1. Ca2Rh3Al9 (space group Cmcm): r2SCAN free-carrier plasma frequency 3.36 eV, square root of the mean-square Fermi velocity 4.55 ×10⁵ m/s, interconnect figure of merit ρλ 21.2 ×10⁻¹⁶ Ω m², minimum unscreened plasma frequency 2.37 eV, largest principal plasma frequency 3.83 eV, product of bulk resistivity and mean free path (ρ_0λ) along the optimal axis 17.7 ×10⁻¹⁶ Ω m²
2. La2RhAs2 (space group P63/mmc, No. 194): r2SCAN+rVV10 free-carrier plasma frequency 2.85 eV, square root of the mean-square Fermi velocity 3.19 ×10⁵ m/s, interconnect figure of merit ρλ 26.0 ×10⁻¹⁶ Ω m², minimum unscreened plasma frequency 0.75 eV, largest principal plasma frequency 3.45 eV, product of bulk resistivity and mean free path (ρ_0λ) along the optimal axis 18.4 ×10⁻¹⁶ Ω m²
3. BiGaTeO6 (space group P-31c, No. 163): r2SCAN electron polaron coupling constant α 1.98, electron polaron binding energy 113 meV, conduction-band polaron mass 0.70 m_0, Fröhlich polaron coupling constant for holes 2.30, polaronic binding energy of a hole 132 meV, hole-polaron mass m_pol 1.0 m_0
4. K2BaTa2O7 (space group I4/mmm, No. 139): r2SCAN softest optical mode frequency at q = 0 (negative if unstable) 69.08 1/cm, average high-frequency dielectric constant 3.938, mean long-wavelength refractive index 1.984, linear birefringence (e-ray index minus o-ray index) -0.135
5. orthorhombic K2SO4(001)/tetragonal CaGeN2(100) junction: r2SCAN+rVV10 separation work 0.82 J/m², closest atomic contact across the interface 2.40 Å, interfacial dipole -2.60 eV
6. In7Bi (space group Fm-3m, No. 225): r2SCAN unscreened Drude ħω_p 6.94 eV, lowest plasmon frequency 11.25 eV, negative of the ratio of the real to the imaginary part of the permittivity at 633 nm 1.6, solar absorptivity of the opaque material 14 %, daylight transmittance of a 10 nm film 13 %, average imaginary part of the interband relative permittivity (800–2500 nm) 88
7. Na2Se2 (disodium diselenide) (space group P63/mmc, No. 194), (0001) surface, half a plane of Na termination above Se: r2SCAN+rVV10 specific surface energy 0.47 J/m²
8. Hg2TeO3 (space group Pma2): r2SCAN and r2SCAN+rVV10 highest frozen-ion linear electro-optic coefficient 2.05 pm/V
9. In2Ga2Sb3As (space group P3m1), -3% biaxial strain in the (0001) plane: HSE06 average volume per atom 29.1 Å³ per atom
10. post-perovskite calcium iridate, (130) surface: r2SCAN work function φ 3.76 eV
11. Zn2MnTaO6 (space group P1, No. 1): r2SCAN+U and HSE06 (remark: signs depend on the cell's orientation) piezoelectric charge coefficient d21 -2.3 pC/N, piezoelectric charge coefficient d22 0.9 pC/N, piezoelectric charge coefficient d23 1.5 pC/N, piezoelectric charge coefficient d24 0.4 pC/N, piezoelectric charge coefficient d25 -2.9 pC/N, piezoelectric charge coefficient d26 -1.1 pC/N
12. Tc2P3 (space group C2/m, No. 12): HSE06 + spin-orbit coupling undoped conductivity σ divided by scattering time τ at 300 K 170 ×10¹⁸ per Ω m s, undoped conductivity σ divided by scattering time τ at 600 K 170 ×10¹⁸ per Ω m s, undoped conductivity σ divided by scattering time τ at 900 K 170 ×10¹⁸ per Ω m s
13. Ba2AuZn7 (space group P-4m2, No. 115): r2SCAN ratio of absorption cross-section to particle volume for a small sphere suspended in water at wavelengths of 400 to 700 nm 23 μm²/μm³, ratio of absorption cross-section to particle volume for a small sphere suspended in water at wavelengths of 700 to 1350 nm 4.4 μm²/μm³
14. LuTiO3Cl (space group C2/m, No. 12): r2SCAN centroid of the Lu-projected phonon DOS 122 1/cm, centroid of the Ti-projected phonon DOS 318 1/cm, centroid of the O-projected phonon DOS 447 1/cm, centroid of the Cl-projected phonon DOS 177 1/cm
15. YZr2N3 (space group I4/mmm, No. 139), O_{N} (next to 1 Y and 5 Zr), 1 in 15: r2SCAN a 3.314 Å, lattice parameter c 14.01 Å, avg. dopant–NN distance (6 neighbors) 2.426 Å, ΔV/V (per-atom volumes) 0.154 %
16. Ni4Cu5 (space group I4/mmm, No. 139): MACE-MPA-0 (machine-learned potential) average volume per atom 11.5 Å³ per atom